First-principles data

According to PET-MAD-S 1.6 (machine-learned potential), Hf4Bi5Sb3 in Fmm2, No. 42 has a cell volume (48 atoms) of 1244 Å³.
At the r2SCAN level, NaTiHg in Pmm2 shows a cell volume of 1678 Å³ and a number of atoms in the cell of 72.
At the r2SCAN+D4 level, Ti2O3(TeO3) in P21, No. 4 shows a cell volume of 217.8 Å³, a number of atoms in the cell of 18 and a volume per atom of 12.10 Å³.
According to r2SCAN, ErMnIr4 in F-43m, No. 216 (remark: not the ground state) has a cell volume (Z = 4) of 405.7 Å³.
At the r2SCAN+U level, Ca4Ni3CoSi8O24 in P2, No. 3 shows a cell volume (Z = 1) of 439.2 Å³.
According to HSE06, Zr2MnB4 in Immm, No. 71 (remark: doubtful) has a cell volume of 160.2 Å³ and a number of formula units Z of 2.
According to SevenNet-0 (machine-learned potential), Nb6W5Ni in Immm, No. 71 has a cell volume (Z = 2) of 402.4 Å³ and a volume per atom of 16.77 Å³.
At the r2SCAN+rVV10 level, YBi2O4Cl in P4/mmm, No. 123 shows a cell volume of 131.4 Å³, a number of atoms in the cell of 8 and a volume per atom of 16.43 Å³.
At the r2SCAN level, Pd6Zn5 in Immm, No. 71 shows a cell volume (Z = 2) of 320.1 Å³.
At the PET-MAD-S 1.6 (machine-learned potential) level, TiIr2 in Cmmm shows a cell volume (Z = 4) of 174.5 Å³.
According to PBEsol, LaBi3O4S2 in Pm, No. 6 has a cell volume (Z = 1) of 178.6 Å³.
At the r2SCAN level, Ba2RaAl3Si3H3 in R3, No. 146 shows a cell volume (hexagonal axes, Z = 3) of 779.1 Å³.